Simulation summary

Task: estimate the DFT (PBEsol) result for cubic Ni7Zn (Fm-3m, No. 225).
Answer: volume of the conventional unit cell 339.5 Å³ and number of formula units Z 4

Q: What does r2SCAN+D4 give for rhombohedral Bi2GeSe4 (R-3m, No. 166)?
A: The volume of the unit cell (hexagonal axes, Z = 3) is 575.8 Å³.

Q: What does DFT (r2SCAN) give for CdZn2S3 (Cc)?
A: The unit cell volume is 511.4 Å³, the number of formula units Z is 4 and the volume per atom is 21.31 Å³.

Task: estimate the DFT (r2SCAN) result for GaAlAsP (I212121).
Answer: conventional cell volume (16 atoms) 344.7 Å³

Q: What does r2SCAN+rVV10 give for tetragonal MgSc2Nb4S3 (I4/mmm, No. 139)?
A: The unit cell volume is 362.0 Å³ and the number of formula units Z is 2.

Q: What does DFT (PBE) give for tetragonal KBa4Bi3O (I4/mcm, No. 140)?
A: The cell volume V is 1403 Å³ and the number of atoms in the cell is 36.

Task: estimate the DFT (PBEsol) result for tetragonal Sc3Ni2Hg (P4/mmm, No. 123).
Answer: unit-cell volume (6 atoms) 102.3 Å³

Q: What does DFT (PBE) give for hexagonal BaVSe3 (P6_3/mmc, No. 194)?
A: The unit-cell volume is 254.4 Å³ and the number of atoms in the cell is 10.

Q: What does DFT (PBEsol) give for monoclinic Cd2Sn2AsSb3 (C2, No. 5)?
A: The conventional cell volume is 522.0 Å³, the number of formula units Z is 2 and the volume per atom is 32.63 Å³.

Q: What does DFT (PBEsol) give for cubic MgTe (F-43m, No. 216) (remark: doubtful)?
A: The cell volume (8 atoms) is 266.6 Å³.

Q: What does PBEsol+U give for TiGe2O6 (C2)?
A: The volume of the conventional unit cell (18 atoms) is 272.7 Å³.

Task: estimate the DFT (PBEsol) result for tetragonal Na2Fe2OS2 (I4/mmm, No. 139).
Answer: cell volume 212.1 Å³ and number of formula units Z 2

Q: What does DFT (PBEsol) give for hexagonal WCr2P3 (P-6m2, No. 187)?
A: The conventional cell volume (6 atoms) is 76.33 Å³.

Q: What does PET-MAD-S 1.6 (machine-learned potential) give for orthorhombic Li2CsCl3 (Immm, No. 71)?
A: The unit cell volume is 290.0 Å³ and the number of formula units Z is 2.

Q: What does SevenNet-l3i5 (machine-learned potential) give for orthorhombic FePd2Pt (Pmmm, No. 47)?
A: The unit cell volume (Z = 1) is 58.57 Å³ and the volume per atom is 14.64 Å³.

Task: estimate the DFT (LDA) result for Ruddlesden-Popper Sr2HfO4.
Answer: conventional cell volume (Z = 2) 204.4 Å³ and volume per atom 14.60 Å³

Q: What does DFT (r2SCAN) give for trigonal Zn3Pb3Se5Te (P3m1, No. 156)?
A: The cell volume V (Z = 1) is 367.7 Å³.

Q: What does r2SCAN+rVV10 give for orthorhombic Rb4CuAlTe4 (I222, No. 23)?
A: The unit cell volume (Z = 2) is 751.0 Å³.

Q: What does MACE-MPA-0 (machine-learned potential) give for trigonal PtPd2 (P-3m1, No. 164)?
A: The conventional cell volume is 46.46 Å³, the number of formula units Z is 1 and the volume per atom is 15.49 Å³.

Q: What does PET-OMat-S (machine-learned potential) give for tetragonal Ti2Ga3 (P4/m, No. 83)?
A: The volume of the unit cell is 158.6 Å³, the number of formula units Z is 2 and the volume per atom is 15.86 Å³.

Task: estimate the PET-OMat-S (machine-learned potential) result for rhombohedral GdB3C3 (R3m, No. 160).
Answer: unit-cell volume (hexagonal axes) 209.3 Å³, number of formula units Z 3 and volume per atom 9.969 Å³

Q: What does r2SCAN+U+rVV10 give for monoclinic VIBr (P2_1/m, No. 11)?
A: The cell volume is 176.8 Å³ and the number of formula units Z is 2.

Task: estimate the DFT (PBE) result for cubic RbNaSiF6 (F-43m, No. 216).
Answer: unit cell volume 563.0 Å³, number of atoms in the cell 36 and volume per atom 15.64 Å³

Task: estimate the DFT (r2SCAN) result for tetragonal K2LiYSb2 (P-4m2, No. 115).
Answer: unit cell volume (6 atoms) 205.6 Å³

Task: estimate the r2SCAN+rVV10 result for orthorhombic BaHgS2 (Pmc2_1, No. 26).
Answer: volume of the unit cell (16 atoms) 444.5 Å³ and volume per atom 27.78 Å³

Task: estimate the DFT (r2SCAN) result for CaGa (Cmcm).
Answer: cell volume V (Z = 4) 205.8 Å³ and volume per atom 25.73 Å³

Q: What does r2SCAN+U give for orthorhombic SmCuO3 (Pnma, No. 62)?
A: The volume of the conventional unit cell (Z = 4) is 237.4 Å³ and the volume per atom is 11.87 Å³.

Q: What does optB88-vdW give for tetragonal WTcO6 (P4/mmm, No. 123)?
A: The unit cell volume is 110.0 Å³ and the number of formula units Z is 1.

Q: What does DFT (PBE) give for Cu3Au-type Ni3Pt?
A: The unit cell volume (4 atoms) is 49.34 Å³.

Q: What does HSE06+D3 give for orthorhombic NaMgAs (Pnma, No. 62)?
A: The unit cell volume (12 atoms) is 242.3 Å³ and the volume per atom is 20.19 Å³.

Task: estimate the DFT (r2SCAN) result for K2OsO2Br3Cl (Fmm2).
Answer: unit cell volume (36 atoms) 952.9 Å³

Q: What does DFT (PBEsol) give for monoclinic Cu2MoO4 (C2/c, No. 15)?
A: The cell volume V is 396.1 Å³ and the number of atoms in the cell is 28.